Calculations on As2 Bi1 La6 P2 Sb1 (C2/m) with HSE06 yield an enthalpy of formation of -1.6 eV atom⁻¹.

With r2SCAN, we obtain for P1 Rh1 Sc1 (Pnma) an enthalpy of formation of -1.4 eV atom⁻¹.

Calculations on Cl4 Sr1 (P-1) with WC (remark: doubtful: it includes the strain energy of another functional's geometry) yield an enthalpy of formation of -1.5 eV atom⁻¹.

Calculations on BaYTl2 (P4/mmm) with r2SCAN yield an enthalpy of formation of -0.5 eV atom⁻¹.

Calculations on Hg1 S2 Zr1 (R-3m) with HSE06 yield an enthalpy of formation of -1.3 eV atom⁻¹.

Calculations on Al1 Na1 Se4 Zn2 (I-42m) with SG4 yield an enthalpy of formation of -0.7 eV atom⁻¹.

With r2SCAN, we obtain for Hf2 O6 Si1 (P-1) an enthalpy of formation of -3.5 eV atom⁻¹.

With PBEsol, we obtain for La2 Mo1 O6 Y1 (P1) (remark: not the ground state) an enthalpy of formation of -3.0 eV atom⁻¹.